Compound & Symmetry & Case & Method & Result \\
\hline
CGaMo2 & #160 & - & PET-OMAD-S (machine-learned potential) & lowest zone-center optical phonon frequency (negative if imaginary) 120.4 1/cm \\
CsH2K & #160 & constrained to the CsRbH2 lattice & PBEsol+D4 & lowest zone-center optical phonon frequency (negative if imaginary) 52.78 1/cm; average ε∞ 3.131; mean long-wavelength refractive index 1.770; optical anisotropy Δn (ne − no) 0.033 \\
Al2FeMn & #123 & (100) plane strained biaxially by -1% & DFT (PBEsol) & lowest zone-center optical phonon frequency (negative if imaginary) 219.5 1/cm \\
OTi6 & #162 & - & SevenNet-l3i5 (machine-learned potential) & lowest zone-center optical phonon frequency (negative if imaginary) 129.8 1/cm \\
FeIrPd6 & #123 & - & MACE-MPA-0 (machine-learned potential) & lowest zone-center optical phonon frequency (negative if imaginary) 99.22 1/cm \\
Rh3Sn & #139 & under biaxial strain of -3% in the (100) plane, other dimensions fixed & DFT (PBEsol) & lowest zone-center optical phonon frequency (negative if imaginary) 164.7 1/cm \\
AuPdTi & #107 & - & DFT (r2SCAN) & lowest zone-center optical phonon frequency (negative if imaginary) 130.9 1/cm \\
pyrite-type O2Si & #205 & - & DFT (LDA) & lowest zone-center optical phonon frequency (negative if imaginary) 330.9 1/cm \\